Simulation summary

r²SCAN+rVV10 gives a film of MgO (100) on PtGeSe (010) a work of separation per unit area of 0.431 J/m^2, a minimum interfacial distance of 2.91 Å and an interface dipole Δ of -0.300 eV.